Simulation summary

Formula; Symmetry; Method; Remark; Result
C4Cr2MoSi; P3m1; LAK; another spin order may be lower; total magnetic moment 4.69 μB/formula unit
Ca5MgO6; C2/m; DFT (r2SCAN); -; net moment 0.00 μB per formula unit